First-principles data

crystal	space group	case	theory	plasma energy from the DMFT conductivity integrated up to 0.5 eV [eV]
lithium iron arsenide (LiFeAs)	I-4m2	double counting: fixed, bands: r2scan, kelvin: 600, wavelength: 5000	r2SCAN+DMFT at 600 K with no U on the anions and a fixed double counting, paramagnetic, from the conductivity under 0.5 eV	3.04